r2SCAN+rVV10 run on full-Heusler Co2FeAl (110)/rhombohedral BiFeO3 (11-20) junction (remark: this method failed a lab check: work of separation) finished: interface separation energy = 2.20 J m⁻²
HSE06 run on HfO2 (P21/c), N migration by the vacancy mechanism, monoclinic, on O's site, paired with a vacancy of O, charge +1 finished: migration energy barrier along the [1 -1 0] direction = 2.40 eV, maximum E_saddle among steps that move the dopant = 2.34 eV
r²SCAN run on MnAu4Al (#12) finished: volume per atom = 17 Å³/atom
r²SCAN run on 9R copper finished: density of states at the Fermi level = 0.29 per eV per atom